Simulation summary

Q: What does RPBE give for Pb5(PO4)3Cl (space group P63/m)?
A: The calculated Eg (direct) is 3.70 eV.

Task: estimate the r²SCAN result for Y4Ni3Si (space group Pmm2).
Answer: ΔEf -0.51 eV atom⁻¹

Q: What does r2SCAN+rVV10 give for SrCaAuBi (space group F-43m)?
A: The E_above_hull is 54 meV/atom, the atomisation energy per atom is 3.56 eV atom⁻¹, the mass density is 7.68 g/cm3 and the E_form (SOC) is -0.909 eV atom⁻¹.

Q: What does r2SCAN+rVV10 give for Cs4N2Br3 (space group C2/c)?
A: The average volume per atom is 40.6 Å3/atom.

Q: What does r²SCAN give for PdPt4S8 (space group R-3m) (at 600 K)?
A: The ω at 50% κph accumulation is 49 cm-1 and the ω at 90% κph accumulation is 191 cm-1.

Q: What does r²SCAN give for the (010) surface of CuZnGaSe3 (space group Cm) (ending in CuZnGaSe3 over CuZnGaSe3)?
A: The calculated surface bandgap Eg is 0.43 eV.

Q: What does r2SCAN with HSE06 band edges give for a Ni dopant on a Li site (Ni_Li) in Li2CaGeO4 (space group I-42m) (in the growth that favours it most)?
A: The defect formation energy of the +3 charge state for EF at the valence band edge is -2.90 eV, the defect formation energy of the +2 charge state for EF at the valence band edge is -3.19 eV, the defect formation energy of the +1 charge state for EF at the valence band edge is -2.31 eV, the defect formation energy of the 0 charge state for EF at the valence band edge is 1.25 eV, the defect formation energy of the -2 charge state for EF at the valence band edge is 12.20 eV and the defect formation energy of the -3 charge state for EF at the valence band edge is 18.20 eV.

Task: estimate the HSE06+SOC result for SrCaZnSbAs (space group Cmc21).
Answer: undoped electrical conductivity over relaxation time along the a axis at 600 K 0.0016 ×10¹⁸ per Ω m s, undoped electrical conductivity over relaxation time along the a axis at 900 K 0.045 ×10¹⁸ per Ω m s, relaxation-time-normalized electrical conductivity of the undoped crystal parallel to the b axis at 600 K 0.00047 ×10¹⁸ per Ω m s, relaxation-time-normalized electrical conductivity of the undoped crystal parallel to the b axis at 900 K 0.013 ×10¹⁸ per Ω m s, undoped electrical conductivity over relaxation time along the c axis at 600 K 0.00061 ×10¹⁸ per Ω m s and undoped electrical conductivity over relaxation time along the c axis at 900 K 0.017 ×10¹⁸ per Ω m s

Task: estimate the r²SCAN result for Y8CoIr2 (space group C2/m).
Answer: R at λ = 450 nm 50 %, R at λ = 550 nm 52 %, R at λ = 633 nm 50 % and R at λ = 650 nm 51 %

Q: What does r²SCAN give for Cr2NiIr (space group P4/mmm)?
A: The shear modulus G is 130 GPa, the Young's modulus of elasticity is 319 GPa, the Poisson's coefficient ν is 0.23, the mass density is 11.7 g/cm3, the inverse volume compressibility is 197 GPa and the universal elastic anisotropy (AU) is 0.75.

Q: What does r2SCAN+U give for Ni2IrO4 (space group Immm)?
A: The magnetic moment is 0.00 Bohr magnetons per atom.

Q: What does r2SCAN+SOC give for p-type transport in Ge2P2S6 (space group Pc)?
A: The Seebeck coefficient S at T = 300 K and doping concentration 1e+18 cm⁻³ is 590 μV K⁻¹, the Seebeck coefficient S at T = 300 K and doping concentration 1e+19 cm⁻³ is 393 μV K⁻¹, the Seebeck coefficient S at T = 300 K and doping concentration 1e+20 cm⁻³ is 211 μV K⁻¹ and the Seebeck coefficient S at T = 300 K and doping concentration 1e+21 cm⁻³ is 88 μV K⁻¹.